First-principles data

Crystal	Symmetry	Method	Remark	Result
Y4C7	#14	r2SCAN with spin–orbit coupling	The undoped crystal's own electrons and holes change the coefficient by 10 μV/K or more up to 10¹⁹ per cm³ at 300 K, up to 10²⁰ at 600 K and up to 10²⁰ at 900 K, and the second set's often at heavier doping and lower temperature too. Those values, of which some even have their sign reversed, hang on the gap, and on giving electrons and holes the same relaxation time. r2SCAN usually makes a gap too narrow. HSE06 gives these bands a gap of 0.33 eV	undoped Seebeck coefficient with scattering by density of states (300 K) -97 μV/K; undoped Seebeck coefficient with scattering by density of states (600 K) -77 μV/K; undoped Seebeck coefficient with scattering by density of states (900 K) -77 μV/K
Tl3BSe3	#11	HSE06 with spin–orbit coupling	-	undoped Seebeck coefficient with scattering by density of states (600 K) -82 μV/K; undoped Seebeck coefficient with scattering by density of states (900 K) -20 μV/K
orthorhombic palladium diselenide	-	r2SCAN with spin–orbit coupling	The undoped crystal's own electrons and holes change the coefficient by 10 μV/K or more up to 10²⁰ per cm³ at 300 K, up to 10²⁰ at 600 K and up to 10²⁰ at 900 K, and the second set's often at heavier doping and lower temperature too. Those values, of which some even have their sign reversed, hang on the overlap, and on giving electrons and holes the same relaxation time. r2SCAN can close a real gap. HSE06 gives these bands a gap of 0.57 eV	undoped Seebeck coefficient with scattering by density of states (300 K) -31 μV/K; undoped Seebeck coefficient with scattering by density of states (600 K) -2 μV/K; undoped Seebeck coefficient with scattering by density of states (900 K) 27 μV/K
Ti3Ni4Bi2Sb2	#121	r2SCAN with spin–orbit coupling	The undoped crystal's own electrons and holes change the coefficient by 10 μV/K or more up to 10¹⁹ per cm³ at 600 K and up to 10²⁰ at 900 K, and the second set's often at heavier doping and lower temperature too. Those values, of which some even have their sign reversed, hang on the gap, and on giving electrons and holes the same relaxation time. HSE06 gives these bands a gap of 0.63 eV	undoped Seebeck coefficient with scattering by density of states (300 K) 234 μV/K; undoped Seebeck coefficient with scattering by density of states (600 K) 166 μV/K; undoped Seebeck coefficient with scattering by density of states (900 K) 84 μV/K